With DFT (r2SCAN), we obtain for monoclinic NaTl₃Cu₄Te₂O₁₂ [C2/m, No. 12] (T = 300 K) a wavenumber below which vibrational modes carry 50% of the heat current of 144 cm⁻¹ and a wavenumber below which vibrational modes carry 90% of the heat current of 390 cm⁻¹.